Computed values

According to r2SCAN+U shifted to the HSE06 gap, PbNi(SeO3)2 (Cmc21) has an E_onset (direct absorption, α = 1/μm) of 4.86 eV, a theoretical absorption onset relative to the band gap of 0.04 eV, an E_onset (direct absorption, α = 10/μm) of 5.12 eV, an α at 589 nm (direct transitions only) of 0.00 per μm and an ideal solar conversion efficiency of a 0.5 micron thick PV cell without phonon-assisted absorption of 0.0 %.